Calculated properties

## BaMg₅Si₃ (Cmcm)
r²SCAN results
5p orbital population per Ba atom (occupied states): 6.0
mean energy of the filled barium 5p states measured from the Fermi level: -14.19 eV
3p orbital population per Si atom (occupied states): 4.4
mean energy of the filled silicon 3p states measured from the Fermi level: -2.30 eV

## Sc₄Co₃Pd (P4/mmm)
r²SCAN results
calculated bandgap energy: 0.00 eV

## WMo₃ (Fm3̄m)
r²SCAN results
bulk modulus: 285 GPa

## TaRh (P2/m)
DFT-LDA results
calculated bandgap energy: 0.00 eV
experiment: TaRh (phase not stated): band gap 0 eV (a metal, no gap)

## Ti₃Ge (110) (Cmcm), 10.0 Å thick
MVS results
density of electronic states g(E) within roughly 0.2 eV on either side of the Fermi level: 0.961 states/eV per atom

## ZrTeS (P3m1)
r2SCAN+rVV10 results
cell volume per atom: 27.0 Å³/atom

## CaLaCu₂Ge₄ (Amm2)
r²SCAN results
unscreened Drude plasma energy: 4.05 eV
unscreened plasma energy (minimum over polarisation directions): 2.80 eV
energy of the lowest plasmon mode: 14.40 eV
solar absorptance of an opaque sample: 43 %
T_lum (film thickness 10 nm): 28 %
spectral width of the hyperbolic regime: 0.00 eV

## Mg₄NiO₅ (100) (C2/m), 4.3 Å thick
HSE results
maximum site-projected spin moment: 1.396 μB

## Li₅AgCl₆ (C2/m)
r2SCAN shifted to the HSE06 gap results
refractive index extrapolated to infinite wavelength: 1.75
clamped-ion dielectric permittivity ε(∞): 3.06
real part of the complex refractive index at 589 nm: 1.77
zero-frequency electronic birefringence Δn(0): 0.003
Δn(589 nm): 0.004
V_d: 49

## Ba₃GaS₄Cl (Pnma)
r²SCAN results
E_f: -2.17 eV atom⁻¹

## Ba₂Pt₃O₈ (R3̄m)
r²SCAN results
mean on-site interatomic force constant (IFC) for Ba: 124 N/m
mean on-site interatomic force constant (IFC) for Pt: 616 N/m
mean on-site interatomic force constant (IFC) for O: 220 N/m

## ScFeAl4 (Pmma)
r²SCAN results
total magnetic moment per atom: 0.00 μB/atom

## CuMg₂GaS₄ (I4̄2m), F_S defect, under the most favorable growth conditions for the defect
r2SCAN with HSE06 band edges results
E_f(q = +1, E_F = E_VBM): 0.11 eV
E_f(q = 0, E_F = E_VBM): 1.94 eV
E_f(q = -1, E_F = E_VBM): 3.95 eV
E_f(q = -2, E_F = E_VBM): 7.48 eV
E_f(q = -3, E_F = E_VBM): 10.08 eV

## Cd₅MgSe₃Te₃ (P3m1)
GGA-PBEsol results
E_f: -0.54 eV atom⁻¹

## Th₆BCl₁₅ (Im3̄m)
r2SCAN+rVV10 results
mean net atomic charge of Th from Bader analysis: 2.16 e
mean net atomic charge of B from Bader analysis: -2.32 e
mean net atomic charge of Cl from Bader analysis: -0.71 e

## MgHf₂Ir₃ (P4/mmm)
r²SCAN results
shear modulus: 79.1 GPa
Young's modulus: 206 GPa
negative ratio of transverse to axial strain: 0.30
density: 15.9 g/cm³
bulk modulus (K): 176 GPa
universal anisotropic index: 0.35